BaBS3 (space group P1) by r2SCAN+rVV10 => elastic stiffness C11 50.0 GPa, elastic stiffness C12 27.3 GPa, elastic stiffness C13 20.5 GPa, elastic stiffness C22 56.6 GPa, elastic stiffness C23 13.9 GPa, elastic stiffness C33 18.5 GPa
Ra2AgScO4 (space group P4/mmm) by r2SCAN shifted to the HSE06 gap => refractive index extrapolated to infinite wavelength 2.10, high-frequency dielectric constant 4.41, refractive index n (λ = 589 nm) 2.18, birefringence in the long-wavelength limit 0.093, birefringence at 589 nm 0.114, Abbe no. 18